Calculated properties

Q: What does r2SCAN+DMFT at 600 K with a fixed double counting give for cubic copper vanadium sulfide CuV2S4 (#216) (double counting: fixed, bands: r2scan, kelvin: 600)?
A: The spectral weight on magnetic ions normalised to the total at the poorer edge of the DMFT energy gap, assigned 0 if there is no gap or a broad band sets it is 0.00 %.

Task: estimate the r2SCAN+U result for monoclinic Cu2VO3(PO4) (#8).
Answer: mean atomic volume 11.9 Å^3/atom

Task: estimate the r2SCAN+rVV10 result for triclinic SrAg2SnSe3S (#1).
Answer: Pugh's ductility index (B/G) 2.86, vl 3.26 km/s, shear wave velocity 1.59 km/s, Debye-averaged speed of sound 1.79 km/s, Debye temperature (ΘD) 181 K and κ_min 0.41 W m⁻¹ K⁻¹

Q: What does MS2 give for orthorhombic intermetallic MoIrCo2 (#40)?
A: The D(E) averaged from about 0.4 eV below to about 0.4 eV above EF is 0.599 states/eV per atom, the spin polarisation in the vicinity of the Fermi level is 12.70 % and the maximum spin magnetic moment on a single atom is 1.193 μ_B.

Q: What does r2SCAN give for hexagonal rhenium boride Re7B3 (#186)?
A: The ratio of absorption cross-section to particle volume for a small sphere suspended in water at wavelengths of 400 to 700 nm is 10 μm²/μm³ and the ratio of absorption cross-section to particle volume for a small sphere suspended in water at wavelengths of 700 to 1350 nm is 3.2 μm²/μm³.

Task: estimate the r2SCAN result for monoclinic lithium protactinium cobalt hydride Li2PaCoH8 (#10).
Answer: ratio of absorption cross-section to particle volume for a small sphere suspended in water at wavelengths of 400 to 700 nm 5.6 μm²/μm³ and ratio of absorption cross-section to particle volume for a small sphere suspended in water at wavelengths of 700 to 1350 nm 14 μm²/μm³

Q: What does r2SCAN give for the (10-11) surface of La3O3Se (R-3)?
A: The specific surface energy is 0.82 J/m².

Q: What does PBEsol give for tetragonal intermetallic Nb2CrCo (#123)?
A: The mean atomic volume is 14.1 Å^3/atom.

Task: estimate the r2SCAN+rVV10 result for CsTl3Cl4 (Cmmm).
Answer: avg. Bader vol. (Cs) 37.2 Å3, avg. Bader vol. (Tl) 33.3 Å3 and avg. Bader vol. (Cl) 34.2 Å3

Q: What does PBEsol give for tetragonal ordered AuMg0.5Zn0.5 (#123)?
A: The formation enthalpy is -0.42 eV atom⁻¹.

Q: What does r2SCAN+rVV10 with HSE06 band edges give for interstitial Bi in Ba2MgBi2 (Cmc21) (remark: further charges may be stable)?
A: The zero-phonon line energy E_ZPL for capture of a hole by the defect with charge -1 is 0.54 eV, the relaxation energy for hole capture in charge state -1 is 0.29 eV, the mean energy of the phonons coupled to hole capture by a centre of charge -1 is 9 meV, the Huang–Rhys factor (lower bound) for hole capture in the -1 charge state is 30.7 and the classical hole capture barrier (q = -1) is 0.05 eV.

Q: What does r2SCAN give for orthorhombic Sc4AsTe3 (#65)?
A: The CIE 1976 lightness is 59, the CIELAB a* is -1, the b* value is 2 and the CIELAB chroma C* is 2.

Task: estimate the vdW-DF3-opt2 result for tetragonal intermetallic Sr4CuAuBi2 (#123).
Answer: Voigt–Reuss–Hill shear modulus 21.96 GPa, E_Hill 55.18 GPa, single-crystal elastic constant C11 66.01 GPa, single-crystal elastic constant C12 29.76 GPa, single-crystal elastic constant C13 18.00 GPa and single-crystal elastic constant C33 76.10 GPa

Task: estimate the r2SCAN result for a neutral lutetium vacancy (V_Lu) in LuAP perovskite (Lu-rich regime).
Answer: ΔEf 13.85 eV

Q: What does r2SCAN give for ScRuAl (I4mm)?
A: The bulk modulus B is 136 GPa.

Q: What does PET-MAD-S 1.6 (machine-learned potential) give for rhombohedral Al7P2As3Sb2 (#160) (biaxially strained by +3% in the (10-10) plane, cell otherwise fixed)?
A: The min. optical phonon freq. at Γ (imag. as negative) is 37.35 1/cm.

Task: estimate the HSE06+BSE result for triclinic Si6H16O4P2 (#2).
Answer: EB of the lowest-lying direct exciton 1.216 eV and n(589 nm) with excitonic effects 1.976

Q: What does r2SCAN give for tetragonal intermetallic ZrIn2 (#141)?
A: The 1D u_rms(Zr) at 298 K is 0.077 Å and the 1D u_rms(In) at 298 K is 0.085 Å.

Q: What does r2SCAN+rVV10 give for tetragonal silver cadmium gallium telluride AgCd2GaTe4 (#121)?
A: The number of 4p electrons per gallium atom in filled states is 1.9, the number of 5s electrons per tellurium atom in filled states is 1.8, the barycentre of the filled part of the Te 5s band referenced to the valence band edge Ev is -11.12 eV, the number of 5p electrons per tellurium atom in filled states is 4.7 and the barycentre of the filled part of the Te 5p band referenced to the valence band edge Ev is -2.40 eV.

Q: What does r2SCAN give for Mg2Au4ZnIn (R-3m)?
A: The number of 5d electrons per gold atom in filled states is 9.8, the gold 5d band centre (filled states only, Fermi level at zero) is -5.11 eV, the number of 3d electrons per zinc atom in filled states is 10, the zinc 3d band centre (filled states only, Fermi level at zero) is -7.79 eV, the number of 5s electrons per indium atom in filled states is 1.5 and the indium 5s band centre (filled states only, Fermi level at zero) is -6.18 eV.

Task: estimate the r2SCAN+rVV10 result for Rb2TaNiSe4 (Fddd).
Answer: magnitude of ms(Ni) with SOC 0.78 μ_B

Task: estimate the HSE06+SOC result for electrons in the conduction band of orthorhombic barium lutetium oxide Ba2Lu2O5 (#46).
Answer: thermopower S with 1e+18 carriers/cm³ at 300 K -408 μV/K, thermopower S with 1e+19 carriers/cm³ at 300 K -217 μV/K and thermopower S with 1e+20 carriers/cm³ at 300 K -72 μV/K

Q: What does r2SCAN+U give for monoclinic copper nickel fluoride Cu2NiF6 (#15)?
A: The mean atomic volume is 11.4 Å^3/atom.

Q: What does r2SCAN give for tetragonal Ba3Sc2O5S (#123)?
A: The avg. Bader vol. (Ba) is 23.7 Å3, the avg. Bader vol. (Sc) is 9.0 Å3, the avg. Bader vol. (O) is 14.5 Å3 and the avg. Bader vol. (S) is 34.9 Å3.

Q: What does r2SCAN give for Ba4InIrO8 (Cmmm)?
A: The mean atomic volume is 16.4 Å^3/atom.

Task: estimate the r2SCAN result for orthorhombic lanthanum dititanate (#36).
Answer: single-crystal elastic constant C11 323 GPa, single-crystal elastic constant C12 95.3 GPa, single-crystal elastic constant C13 154 GPa, single-crystal elastic constant C22 217 GPa, single-crystal elastic constant C23 60.3 GPa and single-crystal elastic constant C33 193 GPa

Task: estimate the HSE06+BSE result for trigonal zinc hexafluorotitanate (#163).
Answer: EB of the lowest-lying direct exciton 2.431 eV, lowest bright exciton energy 4.620 eV and n(589 nm) with excitonic effects 1.681

Q: What does r2SCAN give for monoclinic ordered Mg0.4Cd0.6Se0.2S0.8 (#8)?
A: The total (electronic + ionic) dielectric constant is 7.9.

Task: estimate the r2SCAN result for rhombohedral manganese germanide Mn3Ge2 (#166).
Answer: average energy of a set of vacancies 1.50 eV

Q: What does r2SCAN give for Ti6TaIr5 (Cmmm)?
A: The worst-axis ρ0λ is 23.3 ×10⁻¹⁶ Ω m².

Q: What does r2SCAN with HSE06 band edges give for interstitial In in CuAu-ordered CuInS2 (P-4m2) (in the growth that favours it most) (remark: further charges may be stable)?
A: The formation energy E_f of the defect with charge +1 for a Fermi level at the top of the valence band is 2.01 eV and the formation energy E_f of the defect with charge 0 for a Fermi level at the top of the valence band is 3.13 eV.

Q: What does r2SCAN+rVV10 with HSE06 band edges give for Ag(111) on top of LiYF4(112) (scheelite structure)?
A: The n-type barrier height is 4.13 eV.